Simulation summary

1. Cs3LiSc2Cl9 (P-3m1): r2SCAN+rVV10 magnetisation 0.029 T, spin polarisation at Fermi level 100 %
2. Fe5Ni (#123): r2SCAN magnetisation 2.40 T, spin polarisation at Fermi level -59 %
3. Sr8CoMn2N8 (#12): r2SCAN magnetisation 0.033 T, spin polarisation at Fermi level 100 %
4. Rb2TcO4 (#62): r2SCAN magnetisation 0.083 T
5. Fe3PdN (Pm-3m): r2SCAN magnetisation 1.80 T, spin polarisation at Fermi level -80 %
6. Ba2EuB6O12 (#148): r2SCAN magnetisation 0.29 T
7. Fe2RhGa (#216): r2SCAN magnetisation 1.28 T, spin polarisation at Fermi level -43 %
8. CuMnTe4 (#10): r2SCAN+rVV10 magnetisation 0.28 T, spin polarisation at Fermi level 19 %